DFT (r2SCAN) gives Mg$_{2}$Pd$_{2}$In$_{3}$ (C2/m) a unit cell volume (14 atoms) of 284.1 Å³.

r2SCAN+SOC gives La$_{3}$GeSeS (C2) a cell volume (12 atoms) of 341.9 Å³ and a volume per atom of 28.49 Å³.